First-principles data

Ga2AlPAs2 (Imm2) | PBEsol | conventional cell volume 262.8 Å³ | number of formula units Z 2
CoPt2Cu2Al intermetallic (Fmm2) | PET-OMat-S (machine-learned potential) | conventional cell volume (24 atoms) 334.6 Å³
CsKP3 (cesium potassium phosphide) (Fmmm) | LAK | conventional cell volume (40 atoms) 1261 Å³
LaScZn2Ga2 intermetallic (P-3m1) | r2SCAN | conventional cell volume 121.1 Å³ | number of atoms in the cell 6 | volume per atom 20.18 Å³